Compound; Symmetry; Functional; ΔEf [eV atom⁻¹]
Nb2Bi2N; P-3m1; r²SCAN; -0.47
silver bismuth ditelluride; R-3m; r²SCAN+rVV10; -0.18
Ta7N9; P-6; GGA-PBE; -1.09
KBa2NPo; Pmc21; r²SCAN+rVV10; -0.95